First-principles data

Compound	Space group	Functional	Remark	Result
Ca2SrP	R-3m	r2SCAN+rVV10	-	ΔEf -0.7 eV atom⁻¹
Y2ScCu	P4mm	r2SCAN meta-GGA	doubtful	ρab (phonon-limited, 300 K) 94.32 uOhm cm; phonon-limited resistivity along the c axis at 300 K 306.4 uOhm cm; electron-phonon coupling parameter 1.084; conduction-electron mean free path at 300 K 1.283 nm
Ga4CaSr	Immm	r2SCAN meta-GGA	-	strontium electric field gradient (Vzz) -0.56 ×10²¹ V/m²; η of the EFG at Sr 0.25; absolute value of the nuclear quadrupole coupling constant of strontium 4.14 MHz; highest nuclear quadrupole resonance frequency of strontium 0.686 MHz; calcium electric field gradient (Vzz) 0.08 ×10²¹ V/m²; η of the EFG at Ca 0.12
Zn2YbAs2	P-3m1	r2SCAN meta-GGA	-	color coordinate L* 66; colour parameter a* 0.00; CIE b* -9; CIELAB chroma C* 9
ZrCrCoO5	Cc	r2SCAN+U	-	net magnetization 0.6 μB per atom
MoV	Cmmm	r2SCAN meta-GGA	-	DOS within ~0.2 eV of EF 0.868 states/eV per atom; ⟨vF⟩ 5.189 10⁵ m/s; ħω_p (directional average) 7.375 eV; ρ0λ averaged over transport directions 5.985 10⁻¹⁶ Ω m²
AuRbBr5	C2/c	r2SCAN+rVV10	-	ΔEf -0.6 eV atom⁻¹
ReP3	Pnma	r2SCAN meta-GGA	-	B0 182 GPa